Calculations on orthorhombic Ba2CoO4 [Pnma, #62] with r2SCAN+U yield a volume of the unit cell of 470.7 Å³, a number of atoms in the cell of 28 and a volume per atom of 16.81 Å³.
With HSEsol+SOC, we obtain for rock-salt gallium nitride a unit-cell volume of 73.00 Å³ and a number of formula units Z of 4.
Calculations on ScTiMo4 [F-43m] with HSE06 yield a cell volume V (24 atoms) of 412.6 Å³.
Calculations on cubic iron [Fm-3m, #225] with PET-OMAD-S (machine-learned potential) yield a conventional cell volume (4 atoms) of 39.43 Å³ and a volume per atom of 9.858 Å³.
With BEEF-vdW, we obtain for ZrWN2 [P-6] a unit cell volume (Z = 3) of 143.1 Å³.
Calculations on trigonal Rb3Bi2PaO9 [P-3m1, #164] with r2SCAN yield a cell volume V of 233.4 Å³ and a number of formula units Z of 1.
With r2SCAN, we obtain for monoclinic V2Ni7 [C2/m, #12] a volume of the unit cell of 199.5 Å³ and a number of atoms in the cell of 18.
Calculations on monoclinic CuInSiSe4 [C2, #5] with HSE06 yield a cell volume V of 357.6 Å³ and a number of atoms in the cell of 14.